DFT results

AuBr3 [P-1] / DFT-LDA / unit-cell volume (8 atoms) 216.1 Å³